Ba$_6$Sb$_2$AsS [P2$_1$/c, monoclinic] was studied in r2SCAN+rVV10, where its spin contribution to the total magnetic moment with SOC equals 0.96 μB per formula unit.

Within r2SCAN, Ta$_3$Co$_3$N [Fd$\bar{3}$m, cubic] is found to have a spin contribution to the total magnetic moment with SOC of 4.65 μB per formula unit.

Within r2SCAN+U+rVV10, InTi2I6 [C2] is found to have a spin contribution to the total magnetic moment with SOC of 3.01 μB per formula unit.

Within r2SCAN, Ba$_4$GaSn [P$\bar{1}$, triclinic] is found to have a spin contribution to the total magnetic moment with SOC of 0.91 μB per formula unit.